formula & symmetry & case & functional & remark & E_form [eV atom⁻¹] \\
\hline
Ag8Al2P & C2/m & - & DFT-r2SCAN & - & 0.05 \\
CaHfSb & P4/nmm & - & OFR2 & - & -0.74 \\
BaGeO6W & P312 & - & DFT-r2SCAN & - & -2.44 \\
Cu2GaInO4 & R-3m & superlattice with 1/1 periodicity & SevenNet-0 (machine-learned potential) & - & -1.22 \\
Al4Co2NiRh & R-3m & - & DFT-r2SCAN & - & -0.72 \\
CaIn4Ti2 & I4/mmm & - & PET-OMat-S (machine-learned potential) & - & -0.24 \\
Cu2O9Ra4Sc2 & Fmmm & - & r2SCAN+U & - & -2.67 \\
Ca6N2Te3 & R-3c & - & r2SCAN+rVV10 & - & -1.58 \\
hexagonal FeInO3 & P63/mmc & - & DFT-r2SCAN & - & -1.76 \\
BaLaTi2O6 & P4/mmm & - & DFT-PBEsol & - & -3.31 \\
Al2C2MnMo3 & P3m1 & - & BEEF-vdW & doubtful: it includes the strain energy of another functional's geometry & -0.19 \\
Au4InY5 & P4/mmm & - & DFT-r2SCAN & - & -0.85 \\